r²SCAN+SOC run on GaAl3Sb4 [P-43m] (remark: The undoped crystal's own electrons and holes change the coefficient by 10 μV/K or more up to 10¹⁸ per cm³ at 900 K, and the second set's often at heavier doping and lower temperature too. Those values hang on the gap, and on giving electrons and holes the same relaxation time. r2SCAN usually makes a gap too narrow. HSE06 gives these bands a gap of 0.90 eV) finished: number density of carriers of each sign without doping at room temperature = 4.3e+13 per cm³, number density of carriers of each sign without doping at 600 K = 4e+16 per cm³, number density of carriers of each sign without doping at 900 K = 5.6e+17 per cm³
HSE06+SOC run on monoclinic SnNS [P2₁/c] finished: number density of carriers of each sign without doping at 900 K = 9.3e+14 per cm³
r²SCAN+SOC run on tetragonal Cu₂MgSnSe₄ [P4̄2m] (remark: The undoped crystal's own electrons and holes change the coefficient by 10 μV/K or more up to 10²⁰ per cm³ at 300 K, up to 10²¹ at 600 K and up to 10²¹ at 900 K, and the second set's often at heavier doping and lower temperature too. Those values, of which some even have their sign reversed, hang on the overlap, and on giving electrons and holes the same relaxation time. r2SCAN can close a real gap. HSE06 gives these bands a gap of 0.40 eV) finished: number density of carriers of each sign without doping at room temperature = 3.8e+19 per cm³, number density of carriers of each sign without doping at 600 K = 6.3e+19 per cm³, number density of carriers of each sign without doping at 900 K = 1e+20 per cm³
HSE06+SOC run on tetragonal Ag₄TiSe₄ [I4̄2m] finished: number density of carriers of each sign without doping at 900 K = 2.4e+15 per cm³
HSE06+SOC run on PbCl2-type ThS₂ finished: number density of carriers of each sign without doping at 900 K = 1.2e+15 per cm³
r²SCAN+SOC run on tetragonal NbV₃O₁₀ [P4̄m2] finished: number density of carriers of each sign without doping at 900 K = 3.9e+16 per cm³
r²SCAN+SOC run on tetragonal ordered Cd₀.₅Zn₀.₅Se [P4̄m2] finished: number density of carriers of each sign without doping at 900 K = 9.6e+15 per cm³
r²SCAN+SOC run on tetragonal CsAuI₃ perovskite [I4/mmm] (remark: The undoped crystal's own electrons and holes change the coefficient by 10 μV/K or more up to 10¹⁹ per cm³ at 600 K and up to 10¹⁹ at 900 K, and the second set's often at heavier doping and lower temperature too. Those values, of which some even have their sign reversed, hang on the gap, and on giving electrons and holes the same relaxation time. r2SCAN usually makes a gap too narrow. HSE06 gives these bands a gap of 0.73 eV) finished: number density of carriers of each sign without doping at room temperature = 2.3e+15 per cm³, number density of carriers of each sign without doping at 600 K = 8.2e+17 per cm³, number density of carriers of each sign without doping at 900 K = 7.9e+18 per cm³
r²SCAN+SOC run on Y6NiBr10 [P-1] (remark: The undoped crystal's own electrons and holes change the coefficient by 10 μV/K or more up to 10¹⁹ per cm³ at 600 K and up to 10²⁰ at 900 K, and the second set's often at heavier doping and lower temperature too. Those values, of which some even have their sign reversed, hang on the gap, and on giving electrons and holes the same relaxation time. r2SCAN usually makes a gap too narrow. HSE06 gives these bands a gap of 0.86 eV) finished: number density of carriers of each sign without doping at room temperature = 7.7e+14 per cm³, number density of carriers of each sign without doping at 600 K = 8.4e+17 per cm³, number density of carriers of each sign without doping at 900 K = 1.2e+19 per cm³
HSE06+SOC run on orthorhombic ordered GeTe₀.₅Se₀.₅ [Pmc2₁] finished: number density of carriers of each sign without doping at room temperature = 7.4e+15 per cm³, number density of carriers of each sign without doping at 600 K = 1.1e+18 per cm³, number density of carriers of each sign without doping at 900 K = 8.1e+18 per cm³
r²SCAN+SOC run on CdZnSeS [P3m1] (remark: The undoped crystal's own electrons and holes change the coefficient by 10 μV/K or more up to 10¹⁸ per cm³ at 900 K, and the second set's often at heavier doping and lower temperature too. Those values hang on the gap, and on giving electrons and holes the same relaxation time. r2SCAN usually makes a gap too narrow. HSE06 gives these bands a gap of 1.53 eV) finished: number density of carriers of each sign without doping at 600 K = 7.5e+14 per cm³, number density of carriers of each sign without doping at 900 K = 4.5e+16 per cm³
r²SCAN+SOC run on Tl2PbZrS4 [C2/c] (remark: The undoped crystal's own electrons and holes change the coefficient by 10 μV/K or more up to 10¹⁸ per cm³ at 900 K, and the second set's often at heavier doping and lower temperature too. Those values hang on the gap, and on giving electrons and holes the same relaxation time. r2SCAN usually makes a gap too narrow. HSE06 gives these bands a gap of 1.19 eV) finished: number density of carriers of each sign without doping at 600 K = 2.5e+15 per cm³, number density of carriers of each sign without doping at 900 K = 1e+17 per cm³
HSE06+SOC run on tetragonal LaInOSe₂ [P4/nmm] finished: number density of carriers of each sign without doping at 900 K = 6.3e+15 per cm³
r²SCAN+SOC run on monoclinic ordered AgTe₀.₅SeS₀.₅ [Cc] (remark: The undoped crystal's own electrons and holes change the coefficient by 10 μV/K or more up to 10¹⁸ per cm³ at 600 K and up to 10¹⁹ at 900 K, and the second set's often at heavier doping and lower temperature too. Those values hang on the gap, and on giving electrons and holes the same relaxation time. r2SCAN usually makes a gap too narrow. HSE06 gives these bands a gap of 1.24 eV) finished: number density of carriers of each sign without doping at 600 K = 7.6e+16 per cm³, number density of carriers of each sign without doping at 900 K = 2.1e+18 per cm³
r²SCAN+SOC run on zinc blende AlP finished: number density of carriers of each sign without doping at 900 K = 8.7e+14 per cm³
r²SCAN+SOC run on monoclinic CoP₂ [P2₁/c] (remark: The undoped crystal's own electrons and holes change the coefficient by 10 μV/K or more up to 10¹⁹ per cm³ at 600 K and up to 10²⁰ at 900 K, and the second set's often at heavier doping and lower temperature too. Those values hang on the gap, and on giving electrons and holes the same relaxation time. r2SCAN usually makes a gap too narrow. HSE06 gives these bands a gap of 0.77 eV) finished: number density of carriers of each sign without doping at room temperature = 1.5e+15 per cm³, number density of carriers of each sign without doping at 600 K = 1.2e+18 per cm³, number density of carriers of each sign without doping at 900 K = 1.5e+19 per cm³
HSE06+SOC run on tetragonal CuAlGeSe₄ [I4̄] finished: number density of carriers of each sign without doping at 900 K = 6.9e+14 per cm³
r²SCAN+SOC run on hexagonal LaZnSn [P6₃/mmc] (remark: The undoped crystal's own electrons and holes change the coefficient by 10 μV/K or more up to 10²⁰ per cm³ at 300 K, up to 10²¹ at 600 K and up to 10²¹ at 900 K, and the second set's often at heavier doping and lower temperature too. Those values, of which some even have their sign reversed, hang on the overlap, and on giving electrons and holes the same relaxation time. r2SCAN can close a real gap. HSE06 gives these bands no gap) finished: number density of carriers of each sign without doping at room temperature = 4e+20 per cm³, number density of carriers of each sign without doping at 600 K = 4.3e+20 per cm³, number density of carriers of each sign without doping at 900 K = 4.9e+20 per cm³
HSE06+SOC run on triclinic InSe₃ [P1] finished: number density of carriers of each sign without doping at 900 K = 2.1e+16 per cm³
r²SCAN+SOC run on orthorhombic Mg₆Ge₂Si [Immm] (remark: The undoped crystal's own electrons and holes change the coefficient by 10 μV/K or more up to 10¹⁹ per cm³ at 600 K and up to 10²⁰ at 900 K, and the second set's often at heavier doping and lower temperature too. Those values, of which some even have their sign reversed, hang on the gap, and on giving electrons and holes the same relaxation time. r2SCAN usually makes a gap too narrow. HSE06 gives these bands a gap of 0.47 eV) finished: number density of carriers of each sign without doping at room temperature = 8.4e+15 per cm³, number density of carriers of each sign without doping at 600 K = 1.3e+18 per cm³, number density of carriers of each sign without doping at 900 K = 9.1e+18 per cm³
HSE06+SOC run on rock salt BaTe finished: number density of carriers of each sign without doping at 900 K = 2.9e+14 per cm³
r²SCAN+SOC run on 2H-PbI₂ finished: number density of carriers of each sign without doping at 900 K = 1.8e+15 per cm³
HSE06+SOC run on Ba2AuSb [Fm-3m] finished: number density of carriers of each sign without doping at 600 K = 1.6e+16 per cm³, number density of carriers of each sign without doping at 900 K = 5.9e+17 per cm³
HSE06+SOC run on cubic ZrRu₃C [Pm3̄m] finished: number density of carriers of each sign without doping at room temperature = 3.4e+21 per cm³, number density of carriers of each sign without doping at 600 K = 3.5e+21 per cm³, number density of carriers of each sign without doping at 900 K = 3.5e+21 per cm³
r²SCAN+SOC run on trigonal Sn₂Sb₂Te₅ [P3̄m1] (remark: The undoped crystal's own electrons and holes change the coefficient by 10 μV/K or more up to 10¹⁹ per cm³ at 300 K, up to 10²⁰ at 600 K and up to 10²⁰ at 900 K, and the second set's often at heavier doping and lower temperature too. Those values hang on the overlap, and on giving electrons and holes the same relaxation time. r2SCAN can close a real gap) finished: number density of carriers of each sign without doping at room temperature = 1.4e+19 per cm³, number density of carriers of each sign without doping at 600 K = 4.9e+19 per cm³, number density of carriers of each sign without doping at 900 K = 1.1e+20 per cm³
HSE06+SOC run on tetragonal BeZnGe₂As₄ [I4̄] finished: number density of carriers of each sign without doping at 600 K = 2.3e+14 per cm³, number density of carriers of each sign without doping at 900 K = 2.7e+16 per cm³
r²SCAN+SOC run on WC-type MoC (remark: The undoped crystal's own electrons and holes change the coefficient by 10 μV/K or more up to 10²¹ per cm³ at 300 K, up to 10²¹ at 600 K and up to 10²¹ at 900 K, and the second set's often at heavier doping and lower temperature too. Those values hang on the overlap, and on giving electrons and holes the same relaxation time. r2SCAN can close a real gap. HSE06 gives these bands no gap) finished: number density of carriers of each sign without doping at room temperature = 3.8e+21 per cm³, number density of carriers of each sign without doping at 600 K = 3.8e+21 per cm³, number density of carriers of each sign without doping at 900 K = 3.9e+21 per cm³
r²SCAN+SOC run on rhombohedral NaSmTe₂ [R3̄m] (remark: The undoped crystal's own electrons and holes change the coefficient by 10 μV/K or more up to 10¹⁸ per cm³ at 900 K, and the second set's often at heavier doping and lower temperature too. Those values hang on the gap, and on giving electrons and holes the same relaxation time. r2SCAN usually makes a gap too narrow. In the DFT code and without spin-orbit coupling, HSE06 gives these bands a gap of 1.72 eV) finished: number density of carriers of each sign without doping at 600 K = 1.4e+15 per cm³, number density of carriers of each sign without doping at 900 K = 1e+17 per cm³
r²SCAN+SOC run on orthorhombic Cu₂CdSnSe₂S₂ [Fmm2] (remark: The undoped crystal's own electrons and holes change the coefficient by 10 μV/K or more up to 10¹⁸ per cm³ at 300 K, up to 10¹⁹ at 600 K and up to 10²⁰ at 900 K, and the second set's often at heavier doping and lower temperature too. Those values, of which some even have their sign reversed, hang on the gap, and on giving electrons and holes the same relaxation time. r2SCAN usually makes a gap too narrow. HSE06 gives these bands a gap of 0.82 eV) finished: number density of carriers of each sign without doping at room temperature = 1.5e+17 per cm³, number density of carriers of each sign without doping at 600 K = 2.8e+18 per cm³, number density of carriers of each sign without doping at 900 K = 1.1e+19 per cm³
r²SCAN+SOC run on tetragonal BeSiSb₂ [I4̄2d] (remark: The undoped crystal's own electrons and holes change the coefficient by 10 μV/K or more up to 10¹⁸ per cm³ at 600 K and up to 10¹⁹ at 900 K, and the second set's often at heavier doping and lower temperature too. Those values hang on the gap, and on giving electrons and holes the same relaxation time. r2SCAN usually makes a gap too narrow. HSE06 gives these bands a gap of 0.73 eV) finished: number density of carriers of each sign without doping at room temperature = 1.8e+15 per cm³, number density of carriers of each sign without doping at 600 K = 4e+17 per cm³, number density of carriers of each sign without doping at 900 K = 3.4e+18 per cm³